Calculated properties

formula; symmetry; theory; result; measured
In2Ir2O7; Fd-3m; r2SCAN meta-GGA; "plasma frequency ω_p 1.33 eV; root mean square (RMS) electron velocity on the Fermi surface 1.42 ×10⁵ m/s; ρλ 44.0 ×10⁻¹⁶ Ω m²; spin polarization of the current -100 %"; -
V2Co4Ni3; C2/m; r2SCAN meta-GGA; "plasma frequency ω_p 3.32 eV; root mean square (RMS) electron velocity on the Fermi surface 2.19 ×10⁵ m/s; ρλ 10.9 ×10⁻¹⁶ Ω m²; minimum plasma frequency 2.79 eV; ω_p,max 3.79 eV; resistivity–mean free path product along the best axis 8.54 ×10⁻¹⁶ Ω m²"; -
ScNi4B4; P4_2/nmc; r2SCAN meta-GGA; "plasma frequency ω_p 3.80 eV; root mean square (RMS) electron velocity on the Fermi surface 2.88 ×10⁵ m/s; ρλ 11.6 ×10⁻¹⁶ Ω m²; minimum plasma frequency 3.62 eV; ω_p,max 3.90 eV; resistivity–mean free path product along the best axis 11.4 ×10⁻¹⁶ Ω m²"; -
Tl-1212 TlSr2CaCu2O7; -; r2SCAN meta-GGA; "plasma frequency ω_p 2.51 eV; root mean square (RMS) electron velocity on the Fermi surface 4.50 ×10⁵ m/s; ρλ 38.0 ×10⁻¹⁶ Ω m²; minimum plasma frequency 0.53 eV; ω_p,max 3.05 eV; resistivity–mean free path product along the best axis 26.3 ×10⁻¹⁶ Ω m²"; -
MgPt2Si; Cmcm; r2SCAN meta-GGA; "plasma frequency ω_p 5.22 eV; root mean square (RMS) electron velocity on the Fermi surface 8.58 ×10⁵ m/s; ρλ 16.2 ×10⁻¹⁶ Ω m²; minimum plasma frequency 4.09 eV; ω_p,max 6.08 eV; resistivity–mean free path product along the best axis 12.2 ×10⁻¹⁶ Ω m²"; -
Ca2GaAl; Cmcm; r2SCAN meta-GGA; "plasma frequency ω_p 3.96 eV; root mean square (RMS) electron velocity on the Fermi surface 5.33 ×10⁵ m/s; ρλ 17.8 ×10⁻¹⁶ Ω m²; minimum plasma frequency 3.09 eV; ω_p,max 4.40 eV; resistivity–mean free path product along the best axis 14.4 ×10⁻¹⁶ Ω m²"; -
ZrTiNi2; P2_1/m; r2SCAN meta-GGA; "plasma frequency ω_p 3.00 eV; root mean square (RMS) electron velocity on the Fermi surface 2.93 ×10⁵ m/s; ρλ 17.6 ×10⁻¹⁶ Ω m²; minimum plasma frequency 2.79 eV; ω_p,max 3.29 eV; resistivity–mean free path product along the best axis 14.8 ×10⁻¹⁶ Ω m²"; -
Re2Co21B6; Fm-3m; r2SCAN meta-GGA; "plasma frequency ω_p 2.03 eV; root mean square (RMS) electron velocity on the Fermi surface 1.17 ×10⁵ m/s; ρλ 19.0 ×10⁻¹⁶ Ω m²; spin polarization of the current 49 %"; -
BaAl2Si2; I4/mmm; r2SCAN meta-GGA; "plasma frequency ω_p 2.92 eV; root mean square (RMS) electron velocity on the Fermi surface 6.33 ×10⁵ m/s; ρλ 38.4 ×10⁻¹⁶ Ω m²; minimum plasma frequency 2.76 eV; ω_p,max 3.00 eV; resistivity–mean free path product along the best axis 37.1 ×10⁻¹⁶ Ω m²"; -
Heusler CuAuZn2; Fm-3m; r2SCAN meta-GGA; "plasma frequency ω_p 9.37 eV; root mean square (RMS) electron velocity on the Fermi surface 14.3 ×10⁵ m/s; ρλ 8.05 ×10⁻¹⁶ Ω m²"; -
Y8IrZn2; C2/m; r2SCAN meta-GGA; "plasma frequency ω_p 1.99 eV; root mean square (RMS) electron velocity on the Fermi surface 2.81 ×10⁵ m/s; ρλ 36.7 ×10⁻¹⁶ Ω m²; minimum plasma frequency 1.71 eV; ω_p,max 2.29 eV; resistivity–mean free path product along the best axis 29.3 ×10⁻¹⁶ Ω m²"; -
face-centered cubic Ag; -; r2SCAN meta-GGA; "plasma frequency ω_p 9.33 eV; root mean square (RMS) electron velocity on the Fermi surface 15.0 ×10⁵ m/s; ρλ 8.52 ×10⁻¹⁶ Ω m²"; plasma energy = 9.12 eV (Drude model)